HSE06 + spin-orbit coupling gives hole transport in In3 Se8 Y3 Zr1 in R-3m a maximum power factor divided by relaxation time at 300 K of 2.3 ×10¹⁰ W/(m K² s), a maximum power factor divided by relaxation time at 600 K of 6.4 ×10¹⁰ W/(m K² s) and a maximum power factor divided by relaxation time at 900 K of 11 ×10¹⁰ W/(m K² s).
HSE06 + spin-orbit coupling gives n-type carriers in F1 Nb2 O7 Sb1 in Cmmm a maximum power factor divided by relaxation time at 300 K of 16 ×10¹⁰ W/(m K² s), a maximum power factor divided by relaxation time at 600 K of 39 ×10¹⁰ W/(m K² s) and a maximum power factor divided by relaxation time at 900 K of 60 ×10¹⁰ W/(m K² s).
HSE06 + spin-orbit coupling gives hole transport in Cd2 O1 S1 in Cm a maximum power factor divided by relaxation time at 300 K of 16 ×10¹⁰ W/(m K² s), a maximum power factor divided by relaxation time at 600 K of 28 ×10¹⁰ W/(m K² s) and a maximum power factor divided by relaxation time at 900 K of 37 ×10¹⁰ W/(m K² s).
r2SCAN + spin-orbit coupling predicts that n-type carriers in double perovskite NaLa2TaO6 has a maximum power factor divided by relaxation time at 300 K of 8.9 ×10¹⁰ W/(m K² s), a maximum power factor divided by relaxation time at 600 K of 13 ×10¹⁰ W/(m K² s) and a maximum power factor divided by relaxation time at 900 K of 12 ×10¹⁰ W/(m K² s).
r2SCAN + spin-orbit coupling gives hole transport in Ba1 H6 Ir1 Na1 in F-43m (remark: The holes are so heavy that they may hop rather than move in bands, which the calculation assumes) a maximum power factor divided by relaxation time at 300 K of 2.9 ×10¹⁰ W/(m K² s), a maximum power factor divided by relaxation time at 600 K of 1.7 ×10¹⁰ W/(m K² s) and a maximum power factor divided by relaxation time at 900 K of 1.2 ×10¹⁰ W/(m K² s).
HSE06 + spin-orbit coupling predicts that n-type carriers in Cu2 O4 Zn1 in I41/amd has a maximum power factor divided by relaxation time at 300 K of 23 ×10¹⁰ W/(m K² s), a maximum power factor divided by relaxation time at 600 K of 57 ×10¹⁰ W/(m K² s) and a maximum power factor divided by relaxation time at 900 K of 89 ×10¹⁰ W/(m K² s).
HSE06 + spin-orbit coupling gives n-type carriers in Ag2 Al1 F5 in Immm a maximum power factor divided by relaxation time at 300 K of 3.2 ×10¹⁰ W/(m K² s), a maximum power factor divided by relaxation time at 600 K of 9.0 ×10¹⁰ W/(m K² s) and a maximum power factor divided by relaxation time at 900 K of 16 ×10¹⁰ W/(m K² s).
r2SCAN + spin-orbit coupling gives n-type carriers in Al2 B2 Ba1 O7 in R32 a maximum power factor divided by relaxation time at 300 K of 3.1 ×10¹⁰ W/(m K² s), a maximum power factor divided by relaxation time at 600 K of 8.5 ×10¹⁰ W/(m K² s) and a maximum power factor divided by relaxation time at 900 K of 15 ×10¹⁰ W/(m K² s).
HSE06 + spin-orbit coupling gives n-type carriers in Ag3 Bi3 S8 Ti1 in R-3m a maximum power factor divided by relaxation time at 300 K of 15 ×10¹⁰ W/(m K² s), a maximum power factor divided by relaxation time at 600 K of 31 ×10¹⁰ W/(m K² s) and a maximum power factor divided by relaxation time at 900 K of 39 ×10¹⁰ W/(m K² s).
HSE06 + spin-orbit coupling predicts that n-type carriers in Be1 F4 Na2 in P21/c has a maximum power factor divided by relaxation time at 300 K of 3.3 ×10¹⁰ W/(m K² s), a maximum power factor divided by relaxation time at 600 K of 9.3 ×10¹⁰ W/(m K² s) and a maximum power factor divided by relaxation time at 900 K of 17 ×10¹⁰ W/(m K² s).
r2SCAN + spin-orbit coupling predicts that n-type carriers in Pt1 S8 Ti3 in R-3m (remark: The undoped crystal's own electrons and holes change the coefficient by 10 μV/K or more up to 10¹⁸ per cm³ at 300 K, up to 10¹⁹ at 600 K and up to 10²⁰ at 900 K, and the second set's often at heavier doping and lower temperature too. Those values, of which some even have their sign reversed, hang on the gap, and on giving electrons and holes the same relaxation time. r2SCAN usually makes a gap too narrow. HSE06 gives these bands a gap of 0.74 eV) has a maximum power factor divided by relaxation time at 300 K of 22 ×10¹⁰ W/(m K² s), a maximum power factor divided by relaxation time at 600 K of 55 ×10¹⁰ W/(m K² s) and a maximum power factor divided by relaxation time at 900 K of 79 ×10¹⁰ W/(m K² s).
r2SCAN + spin-orbit coupling predicts that n-type carriers in ordered Sr0.5Ca0.5Ga2O4 in Imm2 has a maximum power factor divided by relaxation time at 300 K of 2.5 ×10¹⁰ W/(m K² s), a maximum power factor divided by relaxation time at 600 K of 6.9 ×10¹⁰ W/(m K² s) and a maximum power factor divided by relaxation time at 900 K of 12 ×10¹⁰ W/(m K² s).
r2SCAN + spin-orbit coupling predicts that n-type carriers in F6 Ho1 Na1 Rb2 in I4/m has a maximum power factor divided by relaxation time at 300 K of 3.0 ×10¹⁰ W/(m K² s), a maximum power factor divided by relaxation time at 600 K of 8.3 ×10¹⁰ W/(m K² s) and a maximum power factor divided by relaxation time at 900 K of 15 ×10¹⁰ W/(m K² s).
r2SCAN + spin-orbit coupling predicts that n-type carriers in ordered Ga0.875Al0.125As in F-43m has a maximum S²σ/τ at 300 K for abs(S) ≥ 100 μV/K of 0.96 ×10¹⁰ W/(m K² s) and a maximum S²σ/τ at 600 K for abs(S) ≥ 100 μV/K of 23 ×10¹⁰ W/(m K² s).
r2SCAN + spin-orbit coupling gives holes in CaSiTeO6 in P312 (remark: The holes are so heavy that they may hop rather than move in bands, which the calculation assumes) a maximum power factor divided by relaxation time at 300 K of 20 ×10¹⁰ W/(m K² s), a maximum power factor divided by relaxation time at 600 K of 23 ×10¹⁰ W/(m K² s) and a maximum power factor divided by relaxation time at 900 K of 23 ×10¹⁰ W/(m K² s).
r2SCAN + spin-orbit coupling predicts that hole transport in C2 Co1 La1 in Cc (remark: The undoped crystal's own electrons and holes change the coefficient by 10 μV/K or more up to 10²⁰ per cm³ at 300 K, up to 10²¹ at 600 K and up to 10²¹ at 900 K, and the second set's often at heavier doping and lower temperature too. Those values, of which some even have their sign reversed, hang on the gap, and on giving electrons and holes the same relaxation time. r2SCAN usually makes a gap too narrow. HSE06 gives these bands a gap of 0.31 eV) has a maximum power factor divided by relaxation time at 300 K of 11 ×10¹⁰ W/(m K² s), a maximum power factor divided by relaxation time at 600 K of 15 ×10¹⁰ W/(m K² s) and a maximum power factor divided by relaxation time at 900 K of 8.4 ×10¹⁰ W/(m K² s).
r2SCAN + spin-orbit coupling gives n-type carriers in Al2 Se4 Sr1 in Cccm a maximum power factor divided by relaxation time at 300 K of 13 ×10¹⁰ W/(m K² s).
HSE06 gives hole transport in Nd1 O1 Sb1 Zn1 in P4/nmm a maximum power factor divided by relaxation time at 300 K of 38 ×10¹⁰ W/(m K² s), a maximum power factor divided by relaxation time at 600 K of 79 ×10¹⁰ W/(m K² s) and a maximum power factor divided by relaxation time at 900 K of 110 ×10¹⁰ W/(m K² s).
HSE06 + spin-orbit coupling gives n-type carriers in Ba1 Hf1 O8 V2 in P-3m1 a maximum S²σ/τ at 300 K for abs(S) ≥ 100 μV/K of 8.0 ×10¹⁰ W/(m K² s).
HSE06 + spin-orbit coupling predicts that n-type carriers in Bi2 Pb2 Se5 in P-3m1 has a maximum S²σ/τ at 600 K for abs(S) ≥ 100 μV/K of 4.2 ×10¹⁰ W/(m K² s).
r2SCAN + spin-orbit coupling predicts that holes in Tl2PbZrSe4 in C2/c (remark: The undoped crystal's own electrons and holes change the coefficient by 10 μV/K or more up to 10¹⁸ per cm³ at 900 K, and the second set's often at heavier doping and lower temperature too. Those values hang on the gap, and on giving electrons and holes the same relaxation time. r2SCAN usually makes a gap too narrow. HSE06 gives these bands a gap of 0.82 eV) has a maximum S²σ/τ at 300 K for abs(S) ≥ 100 μV/K of 2.5 ×10¹⁰ W/(m K² s), a maximum S²σ/τ at 600 K for abs(S) ≥ 100 μV/K of 6.6 ×10¹⁰ W/(m K² s) and a maximum S²σ/τ at 900 K for abs(S) ≥ 100 μV/K of 15 ×10¹⁰ W/(m K² s).
HSE06 + spin-orbit coupling predicts that hole transport in Ba4 N4 V1 in P-1 has a maximum power factor divided by relaxation time at 300 K of 9.1 ×10¹⁰ W/(m K² s), a maximum power factor divided by relaxation time at 600 K of 16 ×10¹⁰ W/(m K² s) and a maximum power factor divided by relaxation time at 900 K of 17 ×10¹⁰ W/(m K² s).
HSE06 + spin-orbit coupling predicts that n-type carriers in S1 Sn1 in P-1 has a maximum power factor divided by relaxation time at 300 K of 10 ×10¹⁰ W/(m K² s), a maximum power factor divided by relaxation time at 600 K of 32 ×10¹⁰ W/(m K² s) and a maximum power factor divided by relaxation time at 900 K of 55 ×10¹⁰ W/(m K² s).
HSE06 + spin-orbit coupling predicts that hole transport in Ba2 In1 Se5 Y1 in Cmc21 has a maximum power factor divided by relaxation time at 300 K of 4.9 ×10¹⁰ W/(m K² s), a maximum power factor divided by relaxation time at 600 K of 12 ×10¹⁰ W/(m K² s) and a maximum power factor divided by relaxation time at 900 K of 17 ×10¹⁰ W/(m K² s).
r2SCAN + spin-orbit coupling gives n-type carriers in Cr1 La6 O12 in R-3 (remark: The undoped crystal's own electrons and holes change the coefficient by 10 μV/K or more up to 10¹⁸ per cm³ at 600 K and up to 10²⁰ at 900 K, and the second set's often at heavier doping and lower temperature too. Those values, of which some even have their sign reversed, hang on the gap, and on giving electrons and holes the same relaxation time. r2SCAN usually makes a gap too narrow. HSE06 gives these bands a gap of 2.03 eV; The electrons are so heavy that they may hop rather than move in bands, which the calculation assumes) a maximum power factor divided by relaxation time at 300 K of 3.7 ×10¹⁰ W/(m K² s), a maximum power factor divided by relaxation time at 600 K of 2.6 ×10¹⁰ W/(m K² s) and a maximum power factor divided by relaxation time at 900 K of 1.9 ×10¹⁰ W/(m K² s).
HSE06 predicts that electrons in Li3DySb2 in P-3m1 has a maximum power factor divided by relaxation time at 300 K of 11 ×10¹⁰ W/(m K² s), a maximum power factor divided by relaxation time at 600 K of 35 ×10¹⁰ W/(m K² s) and a maximum power factor divided by relaxation time at 900 K of 71 ×10¹⁰ W/(m K² s).
HSE06 + spin-orbit coupling gives hole transport in Ga4 Ge1 Sb2 Te1 in I-42m a maximum S²σ/τ at 300 K for abs(S) ≥ 100 μV/K of 4.4 ×10¹⁰ W/(m K² s), a maximum S²σ/τ at 600 K for abs(S) ≥ 100 μV/K of 15 ×10¹⁰ W/(m K² s) and a maximum S²σ/τ at 900 K for abs(S) ≥ 100 μV/K of 35 ×10¹⁰ W/(m K² s).
r2SCAN + spin-orbit coupling predicts that n-type carriers in H5 Li4 Rh1 in I4/mmm (remark: The undoped crystal's own electrons and holes change the coefficient by 10 μV/K or more up to 10²¹ per cm³ at 300 K, up to 10²¹ at 600 K and up to 10²¹ at 900 K, and the second set's often at heavier doping and lower temperature too. Those values hang on the overlap, and on giving electrons and holes the same relaxation time. r2SCAN can close a real gap) has a maximum power factor divided by relaxation time at 300 K of 0.017 ×10¹⁰ W/(m K² s), a maximum power factor divided by relaxation time at 600 K of 0.083 ×10¹⁰ W/(m K² s) and a maximum power factor divided by relaxation time at 900 K of 0.16 ×10¹⁰ W/(m K² s).
HSE06 + spin-orbit coupling gives holes in Ag4ZrSe4 in I-42m a maximum power factor divided by relaxation time at 300 K of 10 ×10¹⁰ W/(m K² s), a maximum power factor divided by relaxation time at 600 K of 27 ×10¹⁰ W/(m K² s) and a maximum power factor divided by relaxation time at 900 K of 38 ×10¹⁰ W/(m K² s).
r2SCAN + spin-orbit coupling predicts that n-type carriers in K1 Mo3 Se3 in P63/m (remark: The undoped crystal's own electrons and holes change the coefficient by 10 μV/K or more up to 10²⁰ per cm³ at 300 K, up to 10²⁰ at 600 K and up to 10²¹ at 900 K, and the second set's often at heavier doping and lower temperature too. Those values hang on the overlap, and on giving electrons and holes the same relaxation time. r2SCAN can close a real gap. HSE06 gives these bands no gap) has a maximum power factor divided by relaxation time at 600 K of 0.66 ×10¹⁰ W/(m K² s) and a maximum power factor divided by relaxation time at 900 K of 1.4 ×10¹⁰ W/(m K² s).
r2SCAN + spin-orbit coupling predicts that hole transport in Bi1 Ga1 O6 Te1 in P312 has a maximum S²σ/τ at 600 K for abs(S) ≥ 100 μV/K of 24 ×10¹⁰ W/(m K² s).
HSE06 + spin-orbit coupling gives hole transport in Cs2 Ge1 Li2 O4 in P-1 (remark: The holes are so heavy that they may hop rather than move in bands, which the calculation assumes) a maximum power factor divided by relaxation time at 300 K of 7.4 ×10¹⁰ W/(m K² s), a maximum power factor divided by relaxation time at 600 K of 9.2 ×10¹⁰ W/(m K² s) and a maximum power factor divided by relaxation time at 900 K of 9.4 ×10¹⁰ W/(m K² s).